Computed values

* U2Ru3Be (R-3m): r2SCAN meta-GGA U 6d electron count per atom (filled states) 2.8, U 6d-band center vs. E_F (occupied states) -2.97 eV, U 5f electron count per atom (filled states) 2.9, U 5f-band center vs. E_F (occupied states) -1.17 eV, Ru 4d electron count per atom (filled states) 7.1, Ru 4d-band center vs. E_F (occupied states) -2.60 eV
* ScGe3S6H3 (R3m): DFT-LDA m_e* 0.65 m₀
* CrRh5Cu2 (I4/mmm): r2SCAN meta-GGA imaginary part of the interband dielectric function at 3 eV 17, imaginary part of the interband dielectric function at 5 eV 5.0
* Ca2B5 (C2/c): r2SCAN meta-GGA imaginary part of the interband dielectric function at 3 eV 5.5, imaginary part of the interband dielectric function at 5 eV 5.2
* K3NpO4 (P2/c): r2SCAN meta-GGA NN Np–O separation 2.05 angstrom, NN K–O separation 2.61 angstrom
* ordered SnS0.375Se0.5Te0.125 (P4/mmm), using the Pb8S3Se4Te cell parameters: r2SCAN meta-GGA average nearest-neighbor distance ⟨d_NN⟩ 2.898 angstrom, mean Sn-site bond distance (CN = 6) 3.080 angstrom
* CaLaGa3S7 (P21): r2SCAN meta-GGA position of the strongest Raman peak 323 cm-1, Raman peak area percent (strongest line) 16, Raman scattering efficiency of the most intense mode 290 ×10⁻⁹ per cm per sr, total Raman scattering efficiency 1800 ×10⁻⁹ per cm per sr, average electronic permittivity ε_el 5.24
* Sn2BiF (P-1): r2SCAN+rVV10 formation energy per atom -0.88 eV per atom
* YbPb2P2 (R-3m): HSE06 hybrid DFT calculated band gap in the presence of spin-orbit coupling 0.00 eV
* GdRu2Ge2 (I4/mmm): r2SCAN meta-GGA d ln μ/d ln V of the magnetic moment μ 0.02, bulk modulus of elasticity 142 GPa
* BiCu2Sn4 (R-3m): HSE06 hybrid DFT lowest zone-centre optic mode frequency (negative when imaginary) 40.96 cm-1
* ZnGaAlTe2Se2 (C2): HSE06 hybrid DFT calculated E_gap 2.26 eV